Task: estimate the DFT (r2SCAN) result for IrAuCd2In2 in P4/mmm.
Answer: density 10.45 g/cm³, mean distance to the nearest neighbour 2.754 Å, lattice constant a 4.522 Å, lattice constant c 26.23 Å and mean distance from the Ir site to its 8 nearest neighbours 2.742 Å

Q: What does r2SCAN+rVV10 give for glassy Ge41Se29Si25S5 (remark: a learned potential made the glass)?
A: The density is 4.13 g/cm³.

Task: estimate the DFT (r2SCAN) result for LaYSc8Ni10 in I4/mmm, tetragonal.
Answer: density 5.911 g/cm³, mean distance to the nearest neighbour 2.729 Å, lattice constant a 4.534 Å, lattice constant c 32.10 Å, mean distance from Y to its 14 nearest neighbours 3.118 Å and mean distance from La to its 14 nearest neighbours 3.122 Å

Q: What does DFT-PBEsol give for ZrMoAl6 in P4/mmm, tetragonal?
A: The density is 4.56 g/cm³, the energy above competing phases is 28 meV/atom and the states at Fermi level is 0.40 per eV per atom.

Q: What does DFT (r2SCAN) give for NaIF6 in Fm-3m, cubic?
A: The density is 2.81 g/cm³ and the cohesive energy is 2.91 eV/atom.

Task: estimate the a learned potential result for glassy Si0.74La0.26O1.43N0.29.
Answer: density 3.582 g/cm³, number density 70.043 atoms/nm³ and mean coordination of the cations 4.769

Q: What does DFT (r2SCAN) give for PdInF5 in C2/c, monoclinic?
A: The density is 5.15 g/cm³, the energy above competing phases is 87 meV/atom and the cohesive energy is 3.68 eV/atom.

Task: estimate the DFT (r2SCAN) result for SrYCuS3 in Cmcm, orthorhombic (remark: elastically unstable).
Answer: density 4.27 g/cm³

Task: estimate the DFT (r2SCAN) result for CaScSb in I4/mmm, tetragonal.
Answer: density 4.131 g/cm³, mean distance to the nearest neighbour 3.128 Å, lattice constant a 4.535 Å, lattice constant c 16.17 Å and mean distance from the Sc site to its 12 nearest neighbours 3.286 Å

Task: estimate the r2SCAN+rVV10 result for MgHg4S5 in I-4, tetragonal.
Answer: density 6.58 g/cm³, energy above competing phases 51 meV/atom and cohesive energy 2.50 eV/atom

Task: estimate the DFT (r2SCAN) result for NiTh2O4 in P-3m1, trigonal.
Answer: density 9.73 g/cm³, energy above competing phases 86 meV/atom, cohesive energy 7.49 eV/atom and states at Fermi level 0.15 per eV per atom

Task: estimate the DFT (r2SCAN) result for MnNiAl in I4mm, tetragonal.
Answer: density 6.01 g/cm³, energy above competing phases 85 meV/atom, cohesive energy 4.20 eV/atom and states at Fermi level 0.45 per eV per atom

Task: estimate the r2SCAN+rVV10 result for glassy As30Te26Sb24Se20 (remark: a learned potential made the glass).
Answer: density 5.35 g/cm³

Task: estimate the DFT (r2SCAN) result for BaMn3O6 in C2, monoclinic.
Answer: density 5.44 g/cm³, energy above competing phases 75 meV/atom and cohesive energy 5.16 eV/atom

Q: What does r2SCAN+U give for Mn5SiO12 in Cmmm, orthorhombic?
A: The density is 5.07 g/cm³ and the energy above competing phases is 39 meV/atom.

Task: estimate the DFT (r2SCAN) result for LuBiO2 in R-3m, rhombohedral.
Answer: density 9.86 g/cm³, energy above competing phases 114 meV/atom, cohesive energy 5.64 eV/atom and states at Fermi level 0.11 per eV per atom